DFT results

## AlGa$_2$Mn$_5$ in #139
r2SCAN, quasi-harmonic to first order, at constant pressure, with the electrons' part, if any results
r2SCAN-calculated heat capacity Cp at room temperature: 194.4 J/(mol K)

## Ga$_5$O$_{12}$Y$_3$ garnet
r2SCAN, quasi-harmonic to first order, at constant pressure, with the electrons' part, if any results
r2SCAN-calculated heat capacity Cp at room temperature: 384 J/(mol K)

## alpha-MnSe
r2SCAN, quasi-harmonic to first order, at constant pressure, with the electrons' part, if any results
r2SCAN-calculated heat capacity Cp at room temperature: 49.6 J/(mol K)
experiment: heat capacity = 51.05 J/(mol K) (α, 298.15 K)

## La$_6$O$_{12}$U in #148
r2SCAN, quasi-harmonic to first order, at constant pressure, with the electrons' part, if any results
r2SCAN-calculated heat capacity Cp at room temperature: 408 J/(mol K)

## Ca$_2$O$_4$Ru in #14
r2SCAN, quasi-harmonic to first order, at constant pressure, with the electrons' part, if any results
r2SCAN-calculated heat capacity Cp at room temperature: 143.5 J/(mol K)

## BaCr2O4 in Pmmn
r2SCAN, quasi-harmonic to first order, at constant pressure, with the electrons' part, if any results
r2SCAN-calculated heat capacity Cp at room temperature: 135.1 J/(mol K)

## Al$_2$O$_3$ in #164
r2SCAN, quasi-harmonic to first order, at constant pressure, with the electrons' part, if any results
r2SCAN-calculated heat capacity Cp at room temperature: 80.0 J/(mol K)
experiment: Al2O3 (R-3c): heat capacity = 78 J/(mol K) (ceramic, 99% alumina)

## anti-NiAs-type NNb
r2SCAN, quasi-harmonic to first order, at constant pressure, with the electrons' part, if any results
r2SCAN-calculated heat capacity Cp at room temperature: 37.6 J/(mol K)
experiment: NNb (phase not stated): heat capacity = 38.99 J/(mol K) (298.15 K)

## CdN$_2$Ti$_3$ in #194
r2SCAN, quasi-harmonic to first order, at constant pressure, with the electrons' part, if any results
r2SCAN-calculated heat capacity Cp at room temperature: 122.4 J/(mol K)

## C$_3$Ta$_2$Zr in #164
r2SCAN, quasi-harmonic to first order, at constant pressure, with the electrons' part, if any results
r2SCAN-calculated heat capacity Cp at room temperature: 112.8 J/(mol K)

## Cl$_4$MgNaRb in #62
r2SCAN, quasi-harmonic to first order, at constant pressure, with the electrons' part, if any results
r2SCAN-calculated heat capacity Cp at room temperature: 170.1 J/(mol K)

## AgO$_2$Y in #166
r2SCAN, quasi-harmonic to first order, at constant pressure, with the electrons' part, if any results
r2SCAN-calculated heat capacity Cp at room temperature: 83.6 J/(mol K)

## ThCu2Si2 in I4/mmm
r2SCAN, quasi-harmonic to first order, at constant pressure, with the electrons' part, if any results
r2SCAN-calculated heat capacity Cp at room temperature: 117.0 J/(mol K)

## BaDyCuTe3 in Cmcm
r2SCAN+rVV10, quasi-harmonic to first order, at constant pressure, with the electrons' part, if any results
r2SCAN-calculated heat capacity Cp at room temperature: 149.4 J/(mol K)

## orthorhombic Cu2GeSe3 in Imm2
r2SCAN, quasi-harmonic to first order, at constant pressure, with the electrons' part, if any results
r2SCAN-calculated heat capacity Cp at room temperature: 144.6 J/(mol K)
experiment: heat capacity = 148 J/(mol K) (300 K)

## Cu$_9$Eu$_2$In$_8$ in #166
r2SCAN, quasi-harmonic to first order, at constant pressure, with the electrons' part, if any results
r2SCAN-calculated heat capacity Cp at room temperature: 486 J/(mol K)